Simulation summary

CoNiAg4 in P4/mmm / r²SCAN (remark: another spin order may be lower) / total spin moment 2.19 μB per formula unit
NbWCo₁₀Pt₂Al₂ in Imm2, No. 44 / r²SCAN (remark: another spin order may be lower) / net moment per formula unit 11.36 μB
LiGe in P4/mmm, No. 123 / r²SCAN / net magnetic moment 0.00 μB per formula unit
CsCrUO₆ in P2₁/c, No. 14 / r2SCAN+U / magnetic moment 0.00 μB per formula unit
CrCoBe4 in F-43m / r²SCAN / total spin moment 3.01 μB/formula unit
BaSnMoO6 in Pc / r²SCAN / net moment per formula unit 0.00 μB
ZnPt2RhO6 in Cmmm / r²SCAN / magnetic moment 0.38 μB/formula unit
Ba₂VSi₂O₇Te in Pba2, No. 32 / r2SCAN+U / total spin moment 0.00 μB/formula unit
Ni3Mg in I4/mmm / LDA / total magnetic moment per formula unit 0.94 μB
BaCO3 in Pmmn / r²SCAN / magnetic moment 0.00 μB/formula unit
Sc₂Be₂C₂S in R-3m, No. 166 / r²SCAN / total magnetic moment per formula unit 0.00 μB
TlCu(CO₃)(OH) in P6₃/m, No. 176 / r2SCAN+U (remark: the magnetic order is undecided) / total spin moment per formula unit 1.00 μB